First-principles data

Cu₄InSn [F4̄3m] by r2SCAN -> average volume per atom 15.0 A^3/atom
HfMoTi₂S₈ [P3m1] by r2SCAN+rVV10 -> average volume per atom 19.6 A^3/atom
LaCu₀.₇₅Rh₀.₂₅Ge₂ [Cmcm], configurationally random alloy by r2SCAN -> average volume per atom 20.2 A^3/atom
Mg₈ZnAl₂ [Immm] by r2SCAN -> average volume per atom 20.7 A^3/atom
LaRh₂PdGa₄ [R3̄m] by r2SCAN -> average volume per atom 17.6 A^3/atom
CaYMg14 [P-6m2] by r2SCAN -> average volume per atom 24.5 A^3/atom
ZnInF6 [R-3], -1.2% uniaxial strain along [0001] by r2SCAN -> average volume per atom 13.2 A^3/atom
Hf₅Pt₄Au [P4/mmm] by r2SCAN -> average volume per atom 18.4 A^3/atom